| Formula | Space group | Theory | Remark | Result | experimental value |
|---|---|---|---|---|---|
| BaInSn₂ | Pnma, no. 62 | r2SCAN | - | E_above_hull 57 meV atom⁻¹; E_coh per atom 3.23 eV per atom; total DOS at the Fermi energy 0.35 per eV per atom; bare Sommerfeld coefficient 3.28 mJ/(mol K²); crystal density 6.09 g/cm3; DFT+SOC formation energy -0.496 eV per atom | - |
| Cu3Ag | P4/mmm | r2SCAN | - | E_above_hull 80 meV atom⁻¹; E_coh per atom 3.56 eV per atom; total DOS at the Fermi energy 0.28 per eV per atom; bare Sommerfeld coefficient 2.64 mJ/(mol K²); crystal density 9.58 g/cm3 | - |
| InGa₂SbAs₂ | Cm, no. 8 | PET-OMAD-S (machine-learned potential) | - | lowest Γ-point phonon frequency excluding acoustic modes (imaginary reported as negative) 51.70 cm-1; mean linear thermal expansivity at 300 K 5.700 ppm/°C; heat-capacity-weighted average of the mode Grüneisen parameters at 300 K 0.621; Cp at 300 K 142.50 J/(mol K); S(298.15 K) 227.88 J/(mol K) | - |
| MgNbOsAl | F4̄3m, no. 216 | r2SCAN | - | lattice vibrational entropy at 50 K 6.4 J/(mol K); lattice vibrational entropy at 100 K 27.2 J/(mol K); lattice vibrational entropy at 200 K 70.8 J/(mol K); lattice vibrational entropy at 298 K 104.4 J/(mol K); lattice vibrational entropy at 600 K 169.6 J/(mol K); lattice vibrational entropy at 1000 K 219.6 J/(mol K) | - |
| SiO₂ | I4̄3m, no. 217 | a learned potential, harmonic, at constant volume, without any electrons' part, on a structure that the potential relaxed and DFT didn't | - | MLIP harmonic CV(298 K) 43.8 J/(mol K) | SiO2 (cristobalite): heat capacity 45 J/(mol K) (298 K) |
| Ag₃IrCl₆F₂ | C2/m, no. 12 | r2SCAN | - | E_above_hull 57 meV atom⁻¹; E_coh per atom 2.91 eV per atom; total DOS at the Fermi energy 0.52 per eV per atom; bare Sommerfeld coefficient 14.8 mJ/(mol K²); crystal density 5.03 g/cm3; DFT+SOC formation energy -0.809 eV per atom | - |
| Ca₃B₂N₄ | Pnnm, no. 58 | r2SCAN | - | lattice vibrational entropy at 50 K 9.0 J/(mol K); lattice vibrational entropy at 100 K 41.4 J/(mol K); lattice vibrational entropy at 200 K 113.4 J/(mol K); lattice vibrational entropy at 298 K 172.8 J/(mol K); lattice vibrational entropy at 600 K 298.8 J/(mol K); lattice vibrational entropy at 1000 K 402.3 J/(mol K) | - |
| NiAl₃ with Fe substituted for 2 of the 8 Ni atoms and In for 12 of the 24 Al atoms | - | r2SCAN | it fails the test of stability | excess volume relative to the pure elements -7.40 %; enthalpy of formation -0.145 eV/atom; decomposition energy (compound minus competing phases) 0.19 eV/atom | - |
| Ti3PdN | I4/mcm | r2SCAN | - | E_above_hull 0.0 meV atom⁻¹; E_coh per atom 5.71 eV per atom; total DOS at the Fermi energy 0.52 per eV per atom; bare Sommerfeld coefficient 6.10 mJ/(mol K²); crystal density 6.42 g/cm3 | - |
| HoGa₃ | R3̄m, no. 166 | r2SCAN | - | E_above_hull 12 meV atom⁻¹; total DOS at the Fermi energy 0.33 per eV per atom; bare Sommerfeld coefficient 3.12 mJ/(mol K²); crystal density 8.30 g/cm3 | HoGa3 (δ, β-PuAl3 type, P63/mmc): density 8.26 g/cm³ (X-ray diffraction) |
| Ba2MgSi2O7 | P-421m | r2SCAN | - | lattice vibrational entropy at 50 K 20 J/(mol K); lattice vibrational entropy at 100 K 67 J/(mol K); lattice vibrational entropy at 200 K 160 J/(mol K); lattice vibrational entropy at 298 K 235 J/(mol K); lattice vibrational entropy at 600 K 406 J/(mol K); lattice vibrational entropy at 1000 K 547 J/(mol K) | - |
| Bi₂PtO₆ | P321, no. 150 | PET-MAD, harmonic, at constant volume, on a structure that the potential relaxed and DFT didn't | - | MLIP harmonic CV(298 K) 180.9 J/(mol K) | - |